DFT results

Crystal  Space group  Theory  Result
SnSi3O8  C2  SevenNet-0+D3(BJ) (machine-learned potential)  cell volume 351.4 Å³; number of atoms in the cell 24
Y5Au4Al  P4/mmm  LDA  unit cell volume 215.5 Å³; number of atoms in the cell 10
wurtzite HgSe  -  PBE+D3  volume of the unit cell 118.7 Å³; number of atoms in the cell 4; volume per atom 29.67 Å³
YGaCu2Te4  P2/m, monoclinic  PET-OMat-S (machine-learned potential)  unit cell volume (Z = 1) 219.3 Å³
In3P2N  I-4m2, tetragonal  PET-OMAD-S (machine-learned potential)  unit cell volume (12 atoms) 260.3 Å³
Fe5Ge  P-3m1, trigonal  SevenNet-0 (machine-learned potential)  unit cell volume (6 atoms) 70.94 Å³
Cu5AgP2  P4mm  r²SCAN+rVV10  unit-cell volume (Z = 10) 1082 Å³
B2 ScAg  Pm-3m, cubic  HSE06+D3  conventional cell volume 37.98 Å³; number of formula units Z 1; volume per atom 18.99 Å³
GaBF4  Pbcn, orthorhombic  r²SCAN+rVV10  cell volume V (24 atoms) 329.8 Å³; volume per atom 13.74 Å³
BaMn4O8  R-3m  PBE  volume of the conventional unit cell (hexagonal axes, 39 atoms) 541.3 Å³; volume per atom 13.88 Å³
Na2CuSi4O10  P-1, triclinic  r2SCAN  unit cell volume 426.7 Å³; number of atoms in the cell 34
CsTlWO4  C2/m, monoclinic  r2SCAN  unit cell volume (28 atoms) 672.0 Å³
PbCd4Se5  C2/m, monoclinic  PBEsol  volume of the unit cell (Z = 2) 466.9 Å³; volume per atom 23.35 Å³
SnHfO4  P-421m, tetragonal  r2SCAN  unit-cell volume (Z = 2) 148.3 Å³
zincite (ZnO)  -  revTPSS  volume of the conventional unit cell (4 atoms) 47.85 Å³
YTiO3  Pm-3m, cubic  PBE  volume of the conventional unit cell 58.73 Å³; number of atoms in the cell 5
Cr2AgS4  C2/m  PET-OMat-S (machine-learned potential)  unit-cell volume (14 atoms) 258.5 Å³; volume per atom 18.46 Å³
FeGe2  I4/mcm, tetragonal  r2SCAN  unit-cell volume 171.8 Å³; number of formula units Z 4
MnReSb8  P1, triclinic  PBEsol  unit-cell volume 256.0 Å³; number of formula units Z 1
Ca2Au3  P-3m1  r2SCAN  volume of the conventional unit cell 126.7 Å³; number of formula units Z 1; volume per atom 25.33 Å³
FePd2  Pnma, orthorhombic  MACE-MPA-0 (machine-learned potential)  cell volume (Z = 4) 175.4 Å³; volume per atom 14.61 Å³
VGeSi  I4mm  r2SCAN  unit cell volume 81.02 Å³; number of atoms in the cell 6; volume per atom 13.50 Å³
Ta7Se2S  P4/nmm, tetragonal  r²SCAN+rVV10  cell volume V (Z = 2) 364.4 Å³
MgHgZnTe3  P3m1, trigonal  r2SCAN  volume of the conventional unit cell (6 atoms) 195.4 Å³; volume per atom 32.57 Å³